Calculated properties

## tetragonal Ti-Ni-Co compound TiNiCo2 (#123)
DFT-PBEsol results
volume of the conventional unit cell: 44.56 Å³
number of atoms in the cell: 4

## BaCoSi2 (Pmmn)
DFT-r2SCAN results
volume of the unit cell (Z = 2): 161.8 Å³

## WMnPd4 (P4/mmm)
PET-OMat-S (machine-learned potential) results
remark: not the ground state
unit-cell volume (Z = 1): 91.10 Å³
volume per atom: 15.18 Å³

## orthorhombic CuS2SeSnY (#63)
DFT-r2SCAN results
unit-cell volume (Z = 4): 538.6 Å³
volume per atom: 22.44 Å³

## trigonal CSi3 (#156)
GFN1-xTB (tight binding) results
conventional cell volume: 130.0 Å³
number of formula units Z: 2

## Ta6IrRh (Pm-3)
DFT-r2SCAN results
volume of the unit cell (8 atoms): 136.1 Å³

## AlOBr (Pmmn)
r2SCAN+D4 results
cell volume V: 99.12 Å³
number of atoms in the cell: 6

## orthorhombic Ca-Ag-Al compound CaAg10Al2 (#69)
DFT-r2SCAN results
unit-cell volume: 955.8 Å³
number of formula units Z: 4

## V2Zn3 (P-1)
HISS results
remark: doubtful
unit cell volume (Z = 1): 72.82 Å³

## cubic francium cesium lead fluoride FrCsPb2F6 (#225)
r2SCAN+rVV10 results
unit-cell volume (Z = 4): 890.9 Å³

## hexagonal Ru-Co-Cu compound RuCo5Cu (#187)
SevenNet-l3i5 (machine-learned potential) results
volume of the unit cell (Z = 2): 163.3 Å³
volume per atom: 11.67 Å³

## CaAg2 (Imma)
r2SCAN+rVV10 results
unit cell volume (Z = 4): 271.0 Å³
volume per atom: 22.58 Å³

## orthorhombic lanthanum yttrium molybdenum nitride LaYMo2N6 (#38)
SevenNet-0 (machine-learned potential) results
unit cell volume: 293.0 Å³
number of formula units Z: 2

## tetragonal Pt2Si
revPBE results
cell volume V: 95.88 Å³
number of atoms in the cell: 6

## orthorhombic GeI3Tl (#62)
r2SCAN+rVV10 results
unit cell volume: 717.4 Å³
number of atoms in the cell: 20

## monoclinic H2KN (#11)
r2SCAN+D3 results
volume of the conventional unit cell (Z = 2): 101.3 Å³

## SrPtBr6 (R-3m)
r2SCAN+D3(BJ) results
volume of the conventional unit cell (hexagonal axes, 24 atoms): 796.1 Å³
volume per atom: 33.17 Å³

## tetragonal Ba-Ga compound BaGa2 (#129)
DFT-PBE results
unit cell volume: 175.4 Å³
number of atoms in the cell: 6

## rhombohedral lithium ruthenium sulfide LiRuS3 (#148)
DFT-PBEsol results
unit cell volume (hexagonal axes, 30 atoms): 496.2 Å³

## monoclinic GeNi4Si3 (#6)
DFT-PBEsol results
cell volume: 97.02 Å³
number of formula units Z: 1

## TiOsCoGa (F-43m)
AM05 results
unit cell volume: 208.0 Å³
number of formula units Z: 4

## orthorhombic Cd3S2Se (#36)
r2SCAN+rVV10 results
unit-cell volume (Z = 4): 626.6 Å³

## orthorhombic V-Mo-W compound V6MoW3 (#38)
PET-OMAD-S (machine-learned potential) results
volume of the conventional unit cell: 278.9 Å³
number of atoms in the cell: 20

## orthorhombic Ba-Y-Ga compound BaY4Ga5 (#63)
DFT-PBE results
conventional cell volume: 1067 Å³
number of formula units Z: 4

## tetragonal Ca-Mg-Ir-Ga compound Ca2MgIr4Ga3 (#115)
DFT-r2SCAN results
conventional cell volume (10 atoms): 183.6 Å³
volume per atom: 18.36 Å³

## tetragonal lithium bismuth sulfide LiBiS2 (#123)
CHGNet 0.3.0 (machine-learned potential) results
unit cell volume: 88.59 Å³
number of atoms in the cell: 4

## Fe2MoO6 (P63/mmc)
r2SCAN+U results
unit-cell volume (36 atoms): 495.7 Å³

## tetragonal Cd3Pb2SeTe4 (#107)
SOGGA11 results
conventional cell volume (Z = 2): 584.2 Å³

## hexagonal Ti-Au-Ag-Al compound Ti2AuAgAl2 (#187)
SCAN+rVV10 results
unit cell volume (6 atoms): 95.32 Å³

## tetragonal calcium copper sulfide CaCuS2 (#123)
MACE-MPA-0 (machine-learned potential) results
volume of the unit cell (4 atoms): 81.18 Å³

## tetragonal BaFMgP (#129)
DFT-HSE06 results
unit cell volume: 177.4 Å³
number of formula units Z: 2

## Ag2CdGeS2Te2 (C2)
DFT (LDA) results
unit cell volume: 404.5 Å³
number of atoms in the cell: 16